DFT results

## C₁₂H₁₈N₂O₂ (P2₁/c, #14)
r2SCAN+rVV10 results
⟨V_Bader⟩(C): 7.3 Å3
⟨V_Bader⟩(H): 6.1 Å3
⟨V_Bader⟩(O): 16.9 Å3
⟨V_Bader⟩(N): 11.1 Å3

## CaZnIrO5 (C2/c)
r2SCAN meta-GGA results
⟨V_Bader⟩(Ca): 12.3 Å3
⟨V_Bader⟩(Zn): 10.3 Å3
⟨V_Bader⟩(Ir): 10.6 Å3
⟨V_Bader⟩(O): 13.1 Å3

## TlAsO₂ (Cc, #9)
r2SCAN+rVV10 results
⟨V_Bader⟩(Tl): 27.6 Å3
⟨V_Bader⟩(As): 17.7 Å3
⟨V_Bader⟩(O): 14.0 Å3

## CuZn₂MnSe₄ (I4̄2m, #121)
r2SCAN meta-GGA results
⟨V_Bader⟩(Cu): 14.9 Å3
⟨V_Bader⟩(Zn): 14.6 Å3
⟨V_Bader⟩(Mn): 14.7 Å3
⟨V_Bader⟩(Se): 30.3 Å3

## C14H15N3O3 (P-1)
r2SCAN+rVV10 results
⟨V_Bader⟩(C): 9.8 Å3
⟨V_Bader⟩(H): 5.0 Å3
⟨V_Bader⟩(O): 17.4 Å3
⟨V_Bader⟩(N): 13.0 Å3

## TaCoNiZn (F-43m)
r2SCAN meta-GGA results
⟨V_Bader⟩(Ta): 13.7 Å3
⟨V_Bader⟩(Co): 13.0 Å3
⟨V_Bader⟩(Ni): 13.3 Å3
⟨V_Bader⟩(Zn): 11.8 Å3

## MgZrPd₂Cu₂Al₂ (P4̄m2, #115)
r2SCAN meta-GGA results
⟨V_Bader⟩(Mg): 5.4 Å3
⟨V_Bader⟩(Zr): 13.0 Å3
⟨V_Bader⟩(Pd): 23.8 Å3
⟨V_Bader⟩(Cu): 17.3 Å3
⟨V_Bader⟩(Al): 10.7 Å3

## Na₃SbO(PO₄)₂ (P2₁2₁2₁, #19)
r2SCAN meta-GGA results
⟨V_Bader⟩(Na): 9.1 Å3
⟨V_Bader⟩(Sb): 8.7 Å3
⟨V_Bader⟩(P): 2.9 Å3
⟨V_Bader⟩(O): 17.2 Å3

## Sr3InTi2O9 (P-3m1)
r2SCAN meta-GGA results
⟨V_Bader⟩(Sr): 16.4 Å3
⟨V_Bader⟩(In): 10.5 Å3
⟨V_Bader⟩(Ti): 6.6 Å3
⟨V_Bader⟩(O): 13.3 Å3

## DyZn₂ (Imma, #74)
r2SCAN meta-GGA results
⟨V_Bader⟩(Dy): 17.9 Å3
⟨V_Bader⟩(Zn): 20.3 Å3

## Na₂CdGe₂Se₆ (Cc, #9)
r2SCAN+rVV10 results
⟨V_Bader⟩(Na): 10.7 Å3
⟨V_Bader⟩(Cd): 21.1 Å3
⟨V_Bader⟩(Ge): 15.2 Å3
⟨V_Bader⟩(Se): 37.6 Å3

## TlClO₃ (R3m, #160)
r2SCAN meta-GGA results
⟨V_Bader⟩(Tl): 29.2 Å3
⟨V_Bader⟩(Cl): 10.8 Å3
⟨V_Bader⟩(O): 15.2 Å3